* InAsSSe3 [P1]: PBEsol unit cell volume 162.6 Å³, number of formula units Z 1
* Sr2FeWSe6 [Fm-3m]: AM05 unit cell volume 963.9 Å³, number of atoms in the cell 40
* La$_{3}$Pt$_{2}$CuIn$_{3}$ [P$\bar{6}$2m, no. 189]: r2SCAN unit cell volume 214.1 Å³, number of formula units Z 1
* tetragonal MoSi$_{2}$: LDA unit cell volume 78.50 Å³, number of atoms in the cell 6
* FePtSb$_{6}$ [C2/m, no. 12]: r2SCAN unit cell volume (Z = 4) 788.1 Å³
* Na$_{2}$AuBi [Cmcm, no. 63]: r2SCAN+rVV10 unit cell volume 417.4 Å³, number of formula units Z 4, volume per atom 26.09 Å³
* In$_{2}$Se [C2/m, no. 12]: PBEsol unit cell volume (Z = 4) 314.8 Å³
* BiNiIO$_{6}$ [P$\bar{3}$1c, no. 163]: r2SCAN unit cell volume 231.7 Å³, number of atoms in the cell 18
* Pd2AgCu3 [P4/mmm]: MACE-MPA-0 (machine-learned potential) unit cell volume 85.14 Å³, number of atoms in the cell 6
* AgAu$_{2}$NpSe$_{6}$ [C2/m, no. 12]: r2SCAN+rVV10 unit cell volume (Z = 2) 472.2 Å³
* Li$_{2}$HgGeTe$_{4}$ [I$\bar{4}$2m, no. 121]: r2SCAN unit cell volume 499.2 Å³, number of formula units Z 2
* Cs3Ba2NpSe6 [C2/m]: r2SCAN+rVV10 unit cell volume 894.0 Å³, number of atoms in the cell 24
* Li$_{2}$Rh$_{2}$Pt$_{2}$GeSi [P$\bar{4}$m2, no. 115]: r2SCAN unit cell volume 101.7 Å³, number of atoms in the cell 8
* In$_{2}$O$_{3}$ [C2/c, no. 15]: PBEsol unit cell volume 351.3 Å³, number of formula units Z 4
* Pb$_{3}$Cd$_{2}$SeTe$_{4}$ [R$\bar{3}$m, no. 166]: LDA unit cell volume (hexagonal axes, 30 atoms) 863.5 Å³, volume per atom 28.78 Å³
* C17H15NO4 [P1]: rVV10 (remark: doubtful: the cell isn't fully relaxed) unit cell volume (37 atoms) 342.2 Å³
* Si$_{5}$C$_{3}$ [P$\bar{4}$3m, no. 215]: MEAM (force field) unit cell volume 102.5 Å³, number of atoms in the cell 8, volume per atom 12.81 Å³
* CdFe$_{4}$V$_{2}$O$_{12}$ [P6$_{3}$/mmc, no. 194]: r2SCAN+U unit cell volume 461.7 Å³, number of formula units Z 2
* BiSbTe3 [P2/m]: SCAN+rVV10 unit cell volume (10 atoms) 333.9 Å³
* Au$_{2}$Ag$_{3}$ [Immm, no. 71]: MACE-MPA-0 (machine-learned potential) unit cell volume 179.8 Å³, number of atoms in the cell 10
* full-Heusler FeCo$_{2}$Ge: PBE unit cell volume (16 atoms) 189.0 Å³
* K$_{3}$OCl [Pnma, no. 62]: r2SCAN+rVV10 unit cell volume (20 atoms) 522.6 Å³
* Mn$_{2}$Ir$_{5}$GeB$_{2}$ [P4/mbm, no. 127]: r2SCAN unit cell volume 255.8 Å³, number of formula units Z 2
* BaSrZrTiO$_{6}$ [F$\bar{4}$3m, no. 216]: MACE-MPA-0+D3(BJ) (machine-learned potential) unit cell volume (40 atoms) 543.7 Å³